{"formula": "monoclinic potassium copper fluoride (KCu4F8)", "sg": "C2/m", "xc": "r2SCAN+U", "calculated band gap [eV]": 0.00}
{"formula": "cubic barium mercury antimonide (Ba3Hg3Sb4)", "sg": "I-43d", "xc": "hybrid DFT (HSE06)", "calculated band gap [eV]": 0.40}
{"formula": "orthorhombic Zr-Ta-Ru compound ZrTa2Ru2", "sg": "Cmcm", "xc": "DFT (r2SCAN)", "calculated band gap [eV]": 0.00}
{"formula": "monoclinic ordered Zr0.5Ti0.5N", "sg": "C2", "case": "-1.5% (010) biaxial strain", "xc": "HSEsol", "calculated band gap [eV]": 0.00}
{"formula": "monoclinic ordered Cs0.5Na0.5NpCl4", "sg": "C2/m", "xc": "hybrid DFT (HSE06)", "calculated band gap [eV]": 3.57}
{"formula": "monoclinic Hg3O(AsO4)", "sg": "P2_1/c", "xc": "hybrid DFT (HSE06)", "calculated band gap [eV]": 2.63}
{"formula": "rhombohedral lithium calcium silver arsenide (Li2CaAg2As2)", "sg": "R-3m", "case": "(10-11) surface plane, thickness t = 3.7 Å", "xc": "HISS", "remark": "doubtful", "calculated band gap [eV]": 0.36}
{"formula": "trigonal Mg10Zn10W6ON24Te", "sg": "P3", "xc": "an optimally tuned hybrid with spin-orbit coupling", "calculated band gap [eV]": 3.89}
{"formula": "cubic barium tin titanium oxide (Ba2SnTiO6)", "sg": "Fm-3m", "case": "under uniaxial strain of -4.5% in the [110] direction", "xc": "QSGW", "calculated band gap [eV]": 5.75}
{"formula": "orthorhombic La-Pd-Hg compound La2Pd3Hg5", "sg": "Ibam", "xc": "DFT (r2SCAN)", "calculated band gap [eV]": 0.00}
{"formula": "monoclinic Sn3Se2I2", "sg": "C2/m", "xc": "hybrid DFT (HSE06)", "calculated band gap [eV]": 0.88}
{"formula": "trigonal In3SeF7", "sg": "P3m1", "case": "2D slab, 2L", "xc": "HSE06+D3", "calculated band gap [eV]": 3.93}